Within r²SCAN, Ag<sub>2</sub>BeGeSe<sub>4</sub> (I-4) (remark: signs depend on the cell's orientation) is found to have an ions' part of the Pockels coefficient (r41) of -1.37 pm/V, an ions' part of the Pockels coefficient (r63) of -0.62 pm/V, an ions' part of the Pockels coefficient (r13) of 0.04 pm/V and an ions' part of the Pockels coefficient (r51) of 0.58 pm/V.
Zr<sub>3</sub>TiNb<sub>2</sub>N<sub>6</sub> (C2/m) was studied in PBEsol, where its volume equals 11.0 Å³ per atom.
Within r²SCAN, PdCuAs6 (C2/m) is found to have a volume of 20.1 Å³ per atom.
Within HISS, K<sub>2</sub>ThCu<sub>2</sub>S<sub>4</sub> (C2/m) (P = 6 GPa) is found to have a lowest optical phonon at the zone centre (negative if imaginary) of 84.48 cm⁻¹.
CaYF5 (C2/c) was studied in r²SCAN (remark: has imaginary modes; without LO-TO splitting), where its highest zone-center phonon frequency equals 476 cm⁻¹.
Within LDA, solid hydrogen peroxide (HO) (P41212) is found to have a calculated band gap of 4.72 eV.
Within PBEsol, Na<sub>2</sub>GaI<sub>3</sub> (Immm) is found to have a static dielectric constant of 13.5.
Hf3ZrRu4 (Pmmm) was studied in r²SCAN, where its elastic constant (C44) equals 144 GPa, its elastic constant (C55) equals 82.6 GPa and its elastic constant (C66) equals 82.8 GPa.
Sr<sub>3</sub>Pt<sub>7</sub>Au<sub>2</sub> (R-3m) was studied in r²SCAN, where its electrons per atom (filled shells, Pt 5d) equals 9.2, its band centre from the Fermi level (filled shells, Pt 5d) equals -3.02 eV, its electrons per atom (filled shells, Au 5d) equals 9.7 and its band centre from the Fermi level (filled shells, Au 5d) equals -4.54 eV.
Within r²SCAN, a neutral Co vacancy in CsCl-type ScCo (cobalt-rich environment) is found to have a formation energy of 1.36 eV.
Within r2SCAN+rVV10, Ta2O5 (C2/m) is found to have a hole mass (along c) of 1.2 m_e, a hole mass (along b) of 2.5 m_e and a hole mass (along a) of 32 m_e.
Within r²SCAN, NpTa<sub>4</sub>O<sub>12</sub> (I4/mmm) is found to have a mean electron effective mass of 17.00 electron masses.
K<sub>3</sub>Cu<sub>2</sub>HgF<sub>9</sub> (P-3m1) was studied in r²SCAN, where its nearest neighbours (Cu–F) equals 1.98 Å, its nearest neighbours (Hg–F) equals 2.26 Å and its nearest neighbours (K–F) equals 2.88 Å.
BaLaSe<sub>2</sub> (R-3m) was studied in r2SCAN+rVV10, where its volume equals 31.4 Å³ per atom.
Within r²SCAN, CaZrGeO5 (P-1) (at 300 K) is found to have a lattice thermal conductivity within one 100 nm grain (a) of 2.2 W/(m K), a lattice thermal conductivity within one 100 nm grain (b) of 2.5 W/(m K) and a lattice thermal conductivity within one 100 nm grain (c) of 2.4 W/(m K).
Within r²SCAN, NiPdZnGa (P4mm) is found to have a plasma frequency of 6.60 eV, a rms Fermi velocity of 7.19 ×10⁵ m/s, a resistivity times mean free path of 8.33 ×10⁻¹⁶ Ω m², a lowest plasma frequency of 6.53 eV, a highest plasma frequency of 6.74 eV and a resistivity times mean free path along best axis of 8.26 ×10⁻¹⁶ Ω m².